Calculated properties

Calculations on the Mg-Ir-Zn compound Mg6IrZn5 [P2/m] with r²SCAN yield an Ir 5d PDOS at E_F (states/eV/Ir atom) of 0.34 and a Zn 3d PDOS at E_F (states/eV/Zn atom) of 0.004. Calculations on uranium technetium carbide (UTcC2) [Pnma] with r²SCAN yield a U 6d PDOS at E_F (states/eV/U atom) of 0.12, a U 5f PDOS at E_F (states/eV/U atom) of 1.17, a Tc 4d PDOS at E_F (states/eV/Tc atom) of 0.52 and a C 2p PDOS at E_F (states/eV/C atom) of 0.070.